First-principles data

| crystal | symmetry | case | functional | result | measured |
|---|---|---|---|---|---|
| wurtzite CdO | - | - | DFT (r2SCAN) | density 6.56 g/cm^3; atomisation energy per atom 3.13 eV/atom | CdO (Fm-3m): density = 8.1 g/cm³ (298 K); CdO (cubic, Fm-3m): cohesive energy = 3.1916 eV per atom (0 K) |
| KNiCl₃ | R3̄c | - | r2SCAN+U+rVV10 | density 3.09 g/cm^3; energy relative to competing phases 34 meV/atom | - |
| Mg₆Ni₃Zn | P6₃/mmc | treated as non-magnetic | DFT (r2SCAN) | density 3.87 g/cm^3; atomisation energy per atom 2.60 eV/atom; DOS at the Fermi level 0.46 per eV per atom | - |
| LaLu(BO3)2 | P21/m | - | DFT (PBE) | density 5.96 g/cm^3; energy relative to competing phases 51 meV/atom; atomisation energy per atom 6.98 eV/atom | - |
| chalcopyrite ZnSiAs₂ | - | - | r2SCAN+rVV10 | density 4.75 g/cm^3; energy relative to competing phases -111 meV/atom; atomisation energy per atom 3.42 eV/atom | density = 4.72 g/cm³ (X-ray) |
| A15 Zr₃Sn | - | - | DFT (r2SCAN) | density 7.27 g/cm^3; DOS at the Fermi level 1.033 per eV per atom | - |
| Ba2TaO3N | Cmc21 | - | DFT (r2SCAN) | density 7.53 g/cm^3; energy relative to competing phases -62 meV/atom; atomisation energy per atom 6.37 eV/atom | - |
| Rb2C2O4 | Pbam | - | r2SCAN+rVV10 | density 3.45 g/cm^3; atomisation energy per atom 5.26 eV/atom | - |